HSE run on KAs4O6Cl (P6/mmm) finished: high-frequency dielectric constant = 3.43, refractive index n = 1.85, birefringence δ = 0.287, reflectivity below the band gap = 0.089, clamped-ion polarisability = 22.2 Å³ per formula unit
r²SCAN run on Au5Ba (P6/mmm) finished: L* value = 79, redness (a*) = 7, CIE 1976 b* coordinate = 12, C*ab = 14
r2SCAN+rVV10 run on Sb2S3(100) [Pnma]/La2O3(110) [Ia-3] interface finished: interfacial work of separation = 0.646 J m-2, minimum atom–atom distance between film and substrate = 1.99 Å, interface dipole Δ = 1.71 eV
r²SCAN run on NiRuAs (P21/m) finished: cell volume per atom = 12.9 Å^3/atom